compound & symmetry & method & result \\
\hline
Sr6Au5Bi & Cmmm & DFT-r2SCAN & unit-cell volume 697.0 Å³; number of formula units Z 2; volume per atom 29.04 Å³ \\
YCuP$_2$ & I$\bar{4}$m2, No. 119 & DFT-PBEsol & unit-cell volume (Z = 2) 136.2 Å³ \\
SrO2 & P3121 & DFT-r2SCAN & unit-cell volume (Z = 3) 128.3 Å³ \\
Rb$_2$MoO$_2$S$_2$ & C2/c, No. 15 & r2SCAN+rVV10 & unit-cell volume 687.1 Å³; number of formula units Z 4 \\